{"compound": "Fe2BP3O12", "space_group": "P63/m, No. 176", "method": "revPBE", "conventional cell volume (Z = 2) [Å³]": 447.1}
{"compound": "MoTa3W2Nb4", "space_group": "Amm2, No. 38", "method": "DFT (r2SCAN)", "conventional cell volume (Z = 2) [Å³]": 345.4}
{"compound": "Mg4Cd2TeSe5", "space_group": "P1", "method": "DFT (r2SCAN)", "conventional cell volume [Å³]": 338.4, "number of formula units Z": 1}
{"compound": "PdZrS4", "space_group": "P2/m, No. 10", "method": "DFT (LDA)", "conventional cell volume (Z = 1) [Å³]": 112.1}
{"compound": "SnS2", "space_group": "P42/mnm, No. 136", "method": "DFT (PBEsol)", "conventional cell volume (6 atoms) [Å³]": 139.5}
{"compound": "ZnPt3Sr2Sb4", "space_group": "P-4m2, No. 115", "method": "DFT (r2SCAN)", "conventional cell volume (10 atoms) [Å³]": 235.8}
{"compound": "Tl4TaS4I", "space_group": "P63", "method": "r2SCAN+rVV10", "conventional cell volume (Z = 2) [Å³]": 642.0, "volume per atom [Å³]": 32.10}
{"compound": "Co2CuAl", "space_group": "P4/mmm", "method": "EAM (force field)", "conventional cell volume [Å³]": 50.35, "number of formula units Z": 1, "volume per atom [Å³]": 12.59}
{"compound": "AlCo", "space_group": "P213, No. 198", "method": "EAM (force field)", "conventional cell volume (Z = 4) [Å³]": 87.69, "volume per atom [Å³]": 10.96}
{"compound": "Sn7Pb6Si", "space_group": "R3m", "method": "DFT (r2SCAN)", "conventional cell volume (hexagonal axes) [Å³]": 1550, "number of atoms in the cell": 42}
{"compound": "Bi4ScY3O12", "space_group": "Pm, No. 6", "method": "DFT (PBEsol)", "conventional cell volume (20 atoms) [Å³]": 296.3}
{"compound": "Sn6CoAu5", "space_group": "P-3m1, No. 164", "method": "vdW-DF", "conventional cell volume (12 atoms) [Å³]": 294.5}
{"compound": "CoBr2", "space_group": "P-3m1, No. 164", "method": "DFT (LDA)", "conventional cell volume (Z = 1) [Å³]": 61.88}
{"compound": "NbTiSr2O6", "space_group": "P4/mmm, No. 123", "method": "CHGNet 0.3.0 (machine-learned potential)", "conventional cell volume (Z = 1) [Å³]": 130.2}
{"compound": "NiRhTi6", "space_group": "Pm-3, No. 200", "method": "r2SCAN+rVV10", "conventional cell volume (Z = 1) [Å³]": 120.8, "volume per atom [Å³]": 15.10}
{"compound": "CuRuTa2", "space_group": "Cmmm, No. 65", "method": "SevenNet-0 (machine-learned potential)", "remark": "doubtful: it relaxed to a cell whose proportions differ from the given one's by over 8%", "conventional cell volume [Å³]": 126.2, "number of atoms in the cell": 8}
{"compound": "Al2CaC2", "space_group": "P-3m1, No. 164", "method": "DFT (LDA)", "conventional cell volume (5 atoms) [Å³]": 62.66}
{"compound": "Ti3Ca2O8", "space_group": "C2/m, No. 12", "method": "r2SCANh", "conventional cell volume [Å³]": 317.5, "number of atoms in the cell": 26}
{"compound": "NiLaCa", "space_group": "Cmcm, No. 63", "method": "DFT (r2SCAN)", "conventional cell volume (Z = 4) [Å³]": 353.9}
{"compound": "ZnBr6", "space_group": "I41/a, No. 88", "method": "DFT (PBE)", "conventional cell volume (Z = 4) [Å³]": 2542}
{"compound": "In2GaPAs2", "space_group": "I-4m2", "method": "MACE-MPA-0 (machine-learned potential)", "conventional cell volume [Å³]": 320.5, "number of formula units Z": 2, "volume per atom [Å³]": 26.71}
{"compound": "IrScYLi", "space_group": "F-43m, No. 216", "method": "DFT (r2SCAN)", "conventional cell volume [Å³]": 306.7, "number of atoms in the cell": 16, "volume per atom [Å³]": 19.17}
{"compound": "pyrochlore Ta2Ca2O7", "method": "DFT (PBE)", "conventional cell volume (88 atoms) [Å³]": 1168}
{"compound": "AlGa2P3", "space_group": "P3m1, No. 156", "method": "MACE-MPA-0 (machine-learned potential)", "conventional cell volume (Z = 2) [Å³]": 251.5}
{"compound": "GaYN2", "space_group": "P3m1, No. 156", "method": "DFT (PBEsol)", "conventional cell volume (Z = 1) [Å³]": 58.46}
{"compound": "CsErSe4", "space_group": "P4/nbm", "method": "MACE-MPA-0 (machine-learned potential)", "remark": "not the ground state", "conventional cell volume [Å³]": 355.8, "number of formula units Z": 2}
{"compound": "Sn2Ni2BaO7", "space_group": "I4/mmm, No. 139", "method": "hybrid DFT (HSE06)", "remark": "not the ground state", "conventional cell volume (Z = 2) [Å³]": 291.9}
{"compound": "HgCd4Se5", "space_group": "I-4, No. 82", "method": "DFT (PBEsol)", "conventional cell volume (20 atoms) [Å³]": 568.0}
{"compound": "BiCuS2", "space_group": "Amm2, No. 38", "method": "PBE+D3", "conventional cell volume [Å³]": 161.0, "number of atoms in the cell": 8}
{"compound": "NiCu2V", "space_group": "I-4m2, No. 119", "method": "SevenNet-l3i5 (machine-learned potential)", "conventional cell volume [Å³]": 94.73, "number of atoms in the cell": 8}
{"compound": "Ga3In3Sb2As4", "space_group": "P3m1, No. 156", "method": "DFT (PBEsol)", "conventional cell volume (Z = 1) [Å³]": 329.7, "volume per atom [Å³]": 27.48}
{"compound": "Pt3NdB2", "space_group": "P6/mmm, No. 191", "method": "DFT (r2SCAN)", "conventional cell volume [Å³]": 86.58, "number of atoms in the cell": 6}